{"compound": "triclinic C16H16Ag2F6N2O6S4", "space_group": "P-1", "method": "r2SCAN+rVV10", "in-plane electron effective mass [m_e]": 2.8, "electron DOS mass mde [m_e]": 6.4, "300 K effective density of conduction-band states NC [per cm³]": 4.1e+20, "energy difference between the first and second conduction bands [eV]": 0.01, "hole effective mass [m_e]": 8.3, "hole mass mh along the layers [m_e]": 5.9}
{"compound": "trigonal CHfTa", "space_group": "P3m1", "method": "r²SCAN", "magnetic moment at the Hf site [Bohr magnetons]": 0.04, "magnetic moment at the Ta site [Bohr magnetons]": 0.06}
{"compound": "monoclinic AuS", "space_group": "C2/c", "method": "r²SCAN", "worst-axis ρ0λ [×10⁻¹⁶ Ω m²]": 92.1}
{"compound": "triclinic Ca4N4Si", "space_group": "P-1", "method": "r2SCAN shifted to the HSE06 gap", "n(589 nm) at 13° from the b axis": 2.32, "n(589 nm) at 43° from the a axis": 2.38, "n at 589 nm along the indicatrix axis 44° from the crystallographic c axis": 2.42}
{"compound": "rhombohedral Co4NiS8V", "space_group": "R3m", "method": "r²SCAN", "electron DOS mass mde [m_e]": 1.2, "300 K effective density of conduction-band states NC [per cm³]": 3.2e+19, "splitting between the lowest CB and the next like-spin CB [eV]": 0.01, "hole effective mass [m_e]": 1.6, "mh* (DOS) [m_e]": 1.7, "Nv at 300 K [per cm³]": 5.7e+19}
{"compound": "Ga4B4As6BiSb", "space_group": "Pm", "method": "PET-OMAD-S (machine-learned potential)", "lowest zone-center optical phonon frequency (negative if imaginary) [cm-1]": 45.87}
{"compound": "SrCa3Rh", "space_group": "Pm", "method": "r²SCAN", "nearest-neighbour bond length d(Ca–Rh) [Å]": 2.86, "nearest-neighbour bond length d(Sr–Rh) [Å]": 3.14}
{"compound": "a-SiO2-ZnO (35 mol% ZnO, balance SiO2)", "method": "r2SCAN with HSE06's shift", "remark": "a learned potential made the glass", "theoretical E_Tauc [eV]": 4.448, "refractive index (633 nm)": 1.581}
{"compound": "alpha-BrNTi", "system": "point defect O(Br), in equilibrium with the competing phases the host would decompose into", "method": "r2SCAN+rVV10 with HSE06 band edges", "energy of defect formation with the Fermi level at the gap centre [eV]": 1.84}
{"compound": "schafarzikite-type MgO4Sb2", "system": "point defect Te(Sb)", "method": "r2SCAN with HSE06 band edges", "trap level Et − Ev (+1/0) [eV]": 2.54, "trap depth Ec − Et (+1/0) [eV]": 0.89, "trap level Et − Ev (0/-1) [eV]": 2.73, "trap depth Ec − Et (0/-1) [eV]": 0.69, "trap level Et − Ev (-1/-3) [eV]": 3.28}
{"compound": "monoclinic As3Sr2Zn2", "space_group": "C2/m", "system": "p-type conduction", "method": "r2SCAN + spin-orbit coupling", "remark": "The undoped crystal's own electrons and holes change the coefficient by 10 μV/K or more up to 10¹⁹ per cm³ at 600 K and up to 10¹⁹ at 900 K, and the second set's often at heavier doping and lower temperature too. Those values hang on the gap, and on giving electrons and holes the same relaxation time. r2SCAN usually makes a gap too narrow. HSE06 gives these bands a gap of 0.65 eV", "absolute Seebeck coefficient S(T = 900 K) at doping level N = 1e+18 cm⁻³ [μV K⁻¹]": 23, "absolute Seebeck coefficient S(T = 900 K) at doping level N = 1e+19 cm⁻³ [μV K⁻¹]": 120, "absolute Seebeck coefficient S(T = 900 K) at doping level N = 1e+20 cm⁻³ [μV K⁻¹]": 184, "absolute Seebeck coefficient S(T = 900 K) at doping level N = 1e+21 cm⁻³ [μV K⁻¹]": 33}
{"compound": "monolayer PbI2 on Ag(111)", "method": "r2SCAN+rVV10 with HSE06 band edges", "remark": "this method failed a lab check: a barrier's change between two contacts, against spectra", "p-type Schottky barrier height [eV]": 2.831}
{"compound": "orthorhombic CdMgSe2", "space_group": "Pmc2_1", "method": "HSE06", "remark": "doubtful: it includes the strain energy of another functional's geometry", "E_f [eV per atom]": -1.09}
{"compound": "(110)-oriented tetragonal HfO3Sr surface", "system": "Sr2O2 termination above O, from the bulk band edges", "method": "r²SCAN", "surface electron affinity [eV]": -0.10}
{"compound": "yttrium aluminium monoclinic (Al2O9Y4)", "system": "point defect V(Y)[0] (site 4 of 4), 60-site supercell", "method": "r2SCAN+D3(BJ)", "total magnetic moment per cell [Bohr magnetons]": 3, "maximum local spin moment [Bohr magnetons]": 0.794}
{"compound": "trigonal B2Cl2O3Sn", "space_group": "P31m", "method": "rVV10", "Hill shear modulus [GPa]": 44.05, "VRH Young's modulus [GPa]": 114.0, "elastic stiffness constant C11 [GPa]": 211.2, "elastic stiffness constant C12 [GPa]": 97.29, "elastic stiffness constant C13 [GPa]": 40.14}